Computed values

Zr2Ta2CoIrSi4 (C222, no. 21)
functional: PBEsol+SOC
density of states within about 0.2 eV of the Fermi energy: 0.885 states/eV per atom
highest spin magnetic moment among all atomic sites: 0.853 μ_B
maximum on-site orbital magnetic moment (absolute value): 0.082 μ_B

MgNiO2 (I41/amd, no. 141)
functional: r2SCAN+U
bulk/shear modulus ratio: 1.55
longitudinal wave speed cL: 8.23 km/s
vt: 4.85 km/s
mean sound velocity vm: 5.37 km/s
Debye temperature: 764 K
amorphous limit of the lattice thermal conductivity: 2.3 W m⁻¹ K⁻¹

orthorhombic Ba2ZnAs2(110) grown on cubic Rb2Te(110)
functional: r2SCAN+rVV10 with HSE06 band edges
band offset VBM(Ba2ZnAs2) − VBM(Rb2Te): 1.35 eV
band offset CBM(Ba2ZnAs2) − CBM(Rb2Te): -0.0542 eV

Ti4SnO10 (P-1, no. 2), holes
functional: HSE06+SOC
Seebeck coefficient α for a doping density of 1e+18/cm³ at 300 K: 571 μV K⁻¹
Seebeck coefficient α for a doping density of 1e+19/cm³ at 300 K: 374 μV K⁻¹
Seebeck coefficient α for a doping density of 1e+20/cm³ at 300 K: 184 μV K⁻¹
Seebeck coefficient α for a doping density of 1e+21/cm³ at 300 K: 58 μV K⁻¹

CeCoGa (C2/m)
functional: r2SCAN meta-GGA
N_5d(EF) of Ce in states/(eV·Ce atom): 0.40
N_4f(EF) of Ce in states/(eV·Ce atom): 0.91
N_3d(EF) of Co in states/(eV·Co atom): 0.32
N_4s(EF) of Ga in states/(eV·Ga atom): 0.016
N_4p(EF) of Ga in states/(eV·Ga atom): 0.16

Ba2MoN2 (P21212)
functional: r2SCAN meta-GGA
remark: the magnetic order is undecided
total magnetic moment per atom: 0.02 Bohr magnetons per atom

K3InP2 (Ibam), at 300 K
functional: r2SCAN+rVV10
cubic anharmonic force as a percentage of the harmonic force at classical thermal displacements: 25
% of heat-carrying phonon scattering from 4ph processes: 15
100 × κC/(κP + κC): 14

ScRh2Ir (Cmmm)
functional: r2SCAN meta-GGA
N_3d(EF) of Sc in states/(eV·Sc atom): 0.44
N_4d(EF) of Rh in states/(eV·Rh atom): 0.68
N_5d(EF) of Ir in states/(eV·Ir atom): 0.80